Simulation summary

With DD-RSH-CAM, we obtain for the H interstitial in tetragonal Ga2SbSe4 (P4/nnc) a charge-state transition level (+/0) referenced to the VBM of 1.45 eV, a charge-state transition level (+/0) under the CBM of 1.25 eV, a charge-state transition level (0/−) referenced to the VBM of 1.91 eV and a charge-state transition level (0/−) under the CBM of 0.80 eV.
With HSE, we obtain for the N self-interstitial in monoclinic ScAl3N4 (Cm) a charge-state transition level (−/3−) referenced to the VBM of 4.39 eV and a charge-state transition level (−/3−) under the CBM of 0.64 eV.
With HSE, we obtain for the complex formed by Si-site C and a Ge vacancy defect in zincblende SiGe (an ordered alloy) (remark: C_Si–v_Ge(+1) can rearrange into a lower defect; C_Si–v_Ge(0) can rearrange into a lower defect; at or just beyond a band edge in HSE06) a charge-state transition level (+/0) referenced to the VBM of 0.00 eV and a charge-state transition level (+/0) under the CBM of 1.09 eV.
With DD-RSH-CAM, we obtain for Te-site Br in rhombohedral Bi3SbTe6 (R-3m) (site 3a at 0 0 0) (remark: further charges may be stable) a charge-state transition level (+/0) referenced to the VBM of 0.55 eV and a charge-state transition level (+/0) under the CBM of 0.00 eV.
Calculations on O-site Cl in monoclinic La2Si2O7 (C2/m) (site 8j at 0.23 0.14 0.23) with r2SCAN with HSE06 band edges yield a charge-state transition level (+/−) referenced to the VBM of 4.59 eV and a charge-state transition level (+/−) under the CBM of 1.63 eV.
With HSE, we obtain for O vacancy in zircon-type ScVO4 (I41/amd) (remark: further charges may be stable) a charge-state transition level (+/0) referenced to the VBM of 3.66 eV and a charge-state transition level (+/0) under the CBM of 0.59 eV.
With HSE, we obtain for the H interstitial in rhombohedral Ba2BiSbO6 (R-3) a charge-state transition level (+/−) referenced to the VBM of 2.44 eV and a charge-state transition level (+/−) under the CBM of 0.43 eV.
With r2SCAN with HSE06 band edges, we obtain for an O vacancy defect in monoclinic AgC3O5N5 (P21/c) (site 4e at 0.1 0.66 0.47) (remark: Its formation energy is below zero at every Fermi level, so either the crystal takes up this defect in bulk, or a competing phase that would limit it isn't listed) a charge-state transition level (+/0) referenced to the VBM of 0.73 eV and a charge-state transition level (+/0) under the CBM of 1.96 eV.
With DD-RSH-CAM, we obtain for a Te vacancy defect in monoclinic LaCuTeS (P21/c) (remark: further charges may be stable) a charge-state transition level (2+/0) referenced to the VBM of 0.85 eV and a charge-state transition level (2+/0) under the CBM of 0.24 eV.
Calculations on Zn on In's site next to interstitial F in bixbyite In2O3 (Ia-3) with HSE (remark: Zn_In–F_i(+1) can rearrange into a lower defect; Zn_In–F_i(0) can rearrange into a lower defect; the host may rearrange around Zn_In–F_i(0); Zn_In–F_i can rearrange into a lower defect) yield a charge-state transition level (+/0) referenced to the VBM of 0.35 eV and a charge-state transition level (+/0) under the CBM of 2.25 eV.
Calculations on interstitial H in Al4SiO8 (C2/m) with HSE yield a charge-state transition level (+/−) referenced to the VBM of 4.19 eV and a charge-state transition level (+/−) under the CBM of 2.44 eV.
With HSE, we obtain for S-site F in monoclinic Cu2HgSiTe3S (Cm) a charge-state transition level (+/0) referenced to the VBM of 0.78 eV and a charge-state transition level (+/0) under the CBM of 0.01 eV.
With r2SCAN with HSE06 band edges, we obtain for an As vacancy defect in triclinic Ag2VO2(AsO4) (P-1) a charge-state transition level (4−/5−) referenced to the VBM of 2.63 eV and a charge-state transition level (4−/5−) under the CBM of 0.27 eV.
With r²SCAN, we obtain for S on O's site next to Sn on Hf's site in monoclinic HfO2 (P21/c) (remark: a level of S_O–Sn_Hf may be missing) a charge-state transition level (4+/2+) referenced to the VBM of 0.73 eV, a charge-state transition level (2+/0) referenced to the VBM of 1.02 eV and a charge-state transition level (0/2−) referenced to the VBM of 3.84 eV.
With r2SCAN with HSE06 band edges, we obtain for B on Al's site in Al7BN8 (Cm) (site 2a at 0.52 0 0.0) (remark: further charges may be stable) a charge-state transition level (2+/+) referenced to the VBM of 0.00 eV, a charge-state transition level (2+/+) under the CBM of 5.09 eV, a charge-state transition level (+/0) referenced to the VBM of 1.04 eV and a charge-state transition level (+/0) under the CBM of 4.04 eV.
Calculations on Ti on Al's site in BeAl2SiN4 (I-42m) with HSE (remark: further charges may be stable) yield a charge-state transition level (+/0) referenced to the VBM of 3.66 eV and a charge-state transition level (+/0) under the CBM of 1.02 eV.
With DD-RSH-CAM, we obtain for C on Nb's site in B-Nb2O5 (C2/c) (remark: further charges may be stable) a charge-state transition level (3+/−) referenced to the VBM of 2.58 eV and a charge-state transition level (3+/−) under the CBM of 2.33 eV.
Calculations on P on S's site in Ag3AsS4 (Pmn21) (site 4b at 0.23 0.66 0.58) with HSE yield a charge-state transition level (+/0) referenced to the VBM of 0.22 eV, a charge-state transition level (+/0) under the CBM of 1.35 eV, a charge-state transition level (0/−) referenced to the VBM of 0.91 eV and a charge-state transition level (0/−) under the CBM of 0.65 eV.
With DD-RSH-CAM, we obtain for N vacancy in SrMoN3 (P1) (site 1a at 0.65 0.38 0.68) a charge-state transition level (2+/+) referenced to the VBM of 0.84 eV, a charge-state transition level (2+/+) under the CBM of 0.72 eV, a charge-state transition level (+/0) referenced to the VBM of 1.01 eV and a charge-state transition level (+/0) under the CBM of 0.54 eV.
With HSE, we obtain for the Ba self-interstitial in BaWO4-II (remark: further charges may be stable) a charge-state transition level (2+/+) referenced to the VBM of 4.07 eV and a charge-state transition level (2+/+) under the CBM of 1.07 eV.
With DD-RSH-CAM, we obtain for S vacancy in Janus SnSeS (P3m1) (remark: further charges may be stable) a charge-state transition level (2+/0) referenced to the VBM of 1.10 eV and a charge-state transition level (2+/0) under the CBM of 0.78 eV.
With DD-RSH-CAM, we obtain for interstitial K in KNdS2 (R-3m) (remark: 4f levels left out) a charge-state transition level (+/0) referenced to the VBM of 3.81 eV and a charge-state transition level (+/0) under the CBM of 0.06 eV.
Calculations on C-site B in tetragonal CaC2 (I4/mmm) with HSE yield a charge-state transition level (+/0) referenced to the VBM of 2.54 eV and a charge-state transition level (+/0) under the CBM of 0.07 eV.
Calculations on Zr on La's site in LaMg2NbN4 (Pmn21) with HSE (remark: further charges may be stable) yield a charge-state transition level (+/0) referenced to the VBM of 3.19 eV and a charge-state transition level (+/0) under the CBM of 0.31 eV.
With HSE, we obtain for a Se antisite on the In site in monoclinic In2Se3 (Cc) (site 4a at 0.03 0.26 0.5) a charge-state transition level (3+/+) referenced to the VBM of 0.34 eV, a charge-state transition level (3+/+) under the CBM of 1.15 eV, a charge-state transition level (+/0) referenced to the VBM of 0.38 eV, a charge-state transition level (+/0) under the CBM of 1.10 eV, a charge-state transition level (0/−) referenced to the VBM of 0.50 eV and a charge-state transition level (0/−) under the CBM of 0.98 eV.
Calculations on the H interstitial in tetragonal AgMg2GaTe4 (I-42m) with r2SCAN+rVV10 with HSE06 band edges yield a charge-state transition level (+/−) referenced to the VBM of 1.07 eV and a charge-state transition level (+/−) under the CBM of 1.11 eV.
Calculations on a Zn vacancy defect in orthorhombic HgZn2S3 (Fdd2) (site 8a at 0 0 0.5) with HSE yield a charge-state transition level (2+/0) referenced to the VBM of 0.59 eV, a charge-state transition level (2+/0) under the CBM of 1.52 eV, a charge-state transition level (0/2−) referenced to the VBM of 0.83 eV and a charge-state transition level (0/2−) under the CBM of 1.27 eV.
Calculations on O-site C in orthorhombic BaTiO3 (C2221) (site 8c at 0.0 0.16 0.92) with r2SCAN with HSE06 band edges yield a charge-state transition level (4+/2+) referenced to the VBM of 2.33 eV, a charge-state transition level (2+/+) referenced to the VBM of 2.44 eV and a charge-state transition level (2+/+) under the CBM of 1.17 eV.
With r2SCAN with HSE06 band edges, we obtain for a K vacancy defect in scheelite-type KIO4 (remark: further charges may be stable) a charge-state transition level (0/−) referenced to the VBM of 1.81 eV and a charge-state transition level (0/−) under the CBM of 2.62 eV.
With r2SCAN with HSE06 band edges, we obtain for Cd-site Li in monoclinic CdGeAsP (Cc) a charge-state transition level (0/−) referenced to the VBM of 0.01 eV and a charge-state transition level (0/−) under the CBM of 1.01 eV.
Calculations on O-site F in brannerite-type CdV2O6 (site 4i at 0.33 0 0.87) with r2SCAN with HSE06 band edges (remark: further charges may be stable) yield a charge-state transition level (+/0) referenced to the VBM of 2.36 eV and a charge-state transition level (+/0) under the CBM of 1.33 eV.
Calculations on Hf-site La in HfZrO4 (Pc) (an ordered alloy) with PBE0 (remark: the host may rearrange around La_Hf(+1); the host may rearrange around La_Hf(+2)) yield a charge-state transition level (2+/+) referenced to the VBM of 0.77 eV.